Within DFT-r2SCAN, tetragonal PtIrBaGe2 [No. 119] is found to have a convex hull distance ΔE_hull of 56 meV/atom, a cohesive energy per atom of 5.24 eV atom⁻¹, a total density of states (TDOS) at EF of 0.39 per eV per atom, a bare electronic specific heat coefficient γ of 4.60 mJ/(mol K²), a calculated density of 10.11 g cm⁻³ and a formation energy per atom including spin-orbit coupling of -0.698 eV atom⁻¹.

Within r2SCAN+rVV10, orthorhombic LuO2H2Cl [No. 62] is found to have a heat capacity Cv at 50 K of 18.0 J/(mol K), a heat capacity Cv at 100 K of 43.8 J/(mol K), a heat capacity Cv at 200 K of 78.0 J/(mol K), a heat capacity Cv at 298 K of 97.8 J/(mol K), a heat capacity Cv at 600 K of 121.2 J/(mol K) and a heat capacity Cv at 1000 K of 130.8 J/(mol K).

BaPd2Al [R-3m] was studied in DFT-r2SCAN, where its convex hull distance ΔE_hull equals 20 meV/atom, its cohesive energy per atom equals 4.20 eV atom⁻¹, its total density of states (TDOS) at EF equals 0.48 per eV per atom, its bare electronic specific heat coefficient γ equals 4.52 mJ/(mol K²) and its calculated density equals 6.58 g cm⁻³.

orthorhombic Ni3Sc4Si [No. 25] was studied in DFT-r2SCAN, where its convex hull distance ΔE_hull equals 53 meV/atom, its cohesive energy per atom equals 4.89 eV atom⁻¹, its total density of states (TDOS) at EF equals 0.89 per eV per atom, its bare electronic specific heat coefficient γ equals 16.80 mJ/(mol K²) and its calculated density equals 4.72 g cm⁻³.

An atomically thin sheet of tetragonal BiTi [No. 129] (2L) was studied in PBEsol+DMFT, where its electronic heat capacity coefficient equals 3.896 mJ/(mol K²).

orthorhombic Al9Mn3Y2 [No. 63] was studied in DFT-r2SCAN, where its convex hull distance ΔE_hull equals 36 meV/atom, its cohesive energy per atom equals 3.97 eV atom⁻¹, its total density of states (TDOS) at EF equals 0.32 per eV per atom, its bare electronic specific heat coefficient γ equals 10.5 mJ/(mol K²) and its calculated density equals 4.08 g cm⁻³.

triclinic Ce2KBr8 [No. 2] was studied in r2SCAN+U, where its convex hull distance ΔE_hull equals 53 meV/atom, its total density of states (TDOS) at EF equals 0.79 per eV per atom, its bare electronic specific heat coefficient γ equals 20.5 mJ/(mol K²) and its calculated density equals 4.61 g cm⁻³.

Ca2ScSbO6 [P21/c] was studied in DFT-r2SCAN, where its heat capacity Cv at 50 K equals 20 J/(mol K), its heat capacity Cv at 100 K equals 74 J/(mol K), its heat capacity Cv at 200 K equals 154 J/(mol K), its heat capacity Cv at 298 K equals 193 J/(mol K), its heat capacity Cv at 600 K equals 232 J/(mol K) and its heat capacity Cv at 1000 K equals 243 J/(mol K).

Within PBEsol+DMFT, Ti3Te4 [C2/m] (on the lattice of Ga3Te4) is found to have an electronic heat capacity coefficient of 59.185 mJ/(mol K²).

rhombohedral ordered CaMg0.5Zn4.5 [No. 166] was studied in DFT-r2SCAN, where its convex hull distance ΔE_hull equals 104 meV/atom, its cohesive energy per atom equals 1.76 eV atom⁻¹, its total density of states (TDOS) at EF equals 0.38 per eV per atom, its bare electronic specific heat coefficient γ equals 5.34 mJ/(mol K²) and its calculated density equals 5.41 g cm⁻³.

Within PET-OMAD-S (machine-learned potential), cubic ZrP [No. 225] is found to have an average linear thermal expansion coefficient at 300 K of 10.05 ×10⁻⁶ K⁻¹, a macroscopic Grüneisen parameter at 300 K of 2.023, an isobaric heat capacity Cp at T = 300 K of 45.40 J/(mol K) and an entropy at 298.15 K of 57.58 J/(mol K).

Within DFT-r2SCAN, Sc4C2AsS [P-6m2] is found to have a convex hull distance ΔE_hull of 64 meV/atom, a cohesive energy per atom of 5.91 eV atom⁻¹, a total density of states (TDOS) at EF of 0.12 per eV per atom, a bare electronic specific heat coefficient γ of 2.24 mJ/(mol K²) and a calculated density of 4.08 g cm⁻³.

monoclinic Ga2ZnY2 [No. 12] was studied in DFT-r2SCAN, where its convex hull distance ΔE_hull equals 23 meV/atom, its cohesive energy per atom equals 3.77 eV atom⁻¹, its total density of states (TDOS) at EF equals 0.39 per eV per atom, its bare electronic specific heat coefficient γ equals 4.60 mJ/(mol K²) and its calculated density equals 5.95 g cm⁻³.

Within DFT-r2SCAN, rhombohedral PtNaF6 [No. 148] is found to have a convex hull distance ΔE_hull of 0.0 meV/atom, a cohesive energy per atom of 3.37 eV atom⁻¹, a total density of states (TDOS) at EF of 0.33 per eV per atom, a bare electronic specific heat coefficient γ of 6.24 mJ/(mol K²), a calculated density of 4.84 g cm⁻³ and a formation energy per atom including spin-orbit coupling of -1.912 eV atom⁻¹.

Within PBEsol+DMFT, the (001) face of orthorhombic RuYO3 [No. 62] (10.2 Å slab) is found to have an electronic heat capacity coefficient of 25.385 mJ/(mol K²).

Within DFT-r2SCAN, monoclinic Sn4Al2La3 [No. 12] is found to have a convex hull distance ΔE_hull of 66 meV/atom, a cohesive energy per atom of 4.19 eV atom⁻¹, a total density of states (TDOS) at EF of 0.52 per eV per atom, a bare electronic specific heat coefficient γ of 10.98 mJ/(mol K²), a calculated density of 6.15 g cm⁻³ and a formation energy per atom including spin-orbit coupling of -0.636 eV atom⁻¹.